Calculated properties

SrLu3AlSiO9 in P21/c, temperature: 300, mass of: Sr, mass: 40.0 / Boltzmann equation in r²SCAN, with Sr's mass set to 40 / wave-like tunneling fraction of the lattice thermal conductivity at 300 K from the Boltzmann transport equation in r2SCAN with the mass of one element altered 28.00 % / r2SCAN BTE 4ph share of heat-carrying phonon scattering at T = 300 K with mass substitution on one element 11.0 % / phonon MFP at 50% κ_L accumulation at 300 K from the r2SCAN BTE with the atomic mass of one element modified 34.4 nm / lattice thermal conductivity along the a axis at 300 K from the Boltzmann transport equation in r2SCAN with the atomic mass of one element changed 1.81 W/m·K / κ_L along b at 300 K (r2SCAN, phonon BTE, modified mass for one element) 1.86 W/m·K / κ_L along c at 300 K (r2SCAN BTE, mass of one atomic species changed) 1.48 W/m·K
LaPdAl in P-62m / r2SCAN / ⟨q_Bader⟩(La) 1.37 e / ⟨q_Bader⟩(Pd) -1.86 e / ⟨q_Bader⟩(Al) 0.48 e